DFT results

* AuCuSn<sub>2</sub> [P-3m1, no. 164]: PET-OMAD-S (machine-learned potential) unit cell volume 81.10 Å³, number of formula units Z 1, volume per atom 20.28 Å³
* Cs<sub>2</sub>Tl<sub>2</sub>Bi [Cmce, no. 64]: PBE unit cell volume 2149 Å³, number of atoms in the cell 40